First-principles data

r2SCAN run on LaCo2Zn3 (Pmma) finished: net moment = 0.00 μB per formula unit
r2SCAN run on CsTc2F11 (Ibam) finished: net moment = 0.00 μB per formula unit
r2SCAN run on Ca3WN3 (Cmcm) finished: net moment = 0.49 μB per formula unit
PBE run on MoWCo4 (F-43m) (remark: doubtful; another spin order may be lower) finished: net moment = 1.82 μB per formula unit
r²SCAN+rVV10 run on BaCdO2 (Pnma) finished: net moment = 0.00 μB per formula unit
r2SCAN run on ScMn4Ge6 (I-42m) finished: net moment = 0.00 μB per formula unit
r2SCAN run on Hf3V (Fm-3m) (remark: doubtful: the run may have ended in a false, metastable or unconverged electronic or spin state) finished: net moment = 0.00 μB per formula unit
HSE06 run on SrPtO3 (Cmcm) finished: net moment = 0.00 μB per formula unit
r2SCAN run on CaAs2P (P-1) finished: net moment = 0.00 μB per formula unit
r2SCAN run on Sc4AlN3 (P6_3/mmc) finished: net moment = 0.00 μB per formula unit
r2SCAN run on Li3FeVO5 (Cm) finished: net moment = 0.00 μB per formula unit
r2SCAN run on Nb2Mn (I4/mmm) finished: net moment = 0.00 μB per formula unit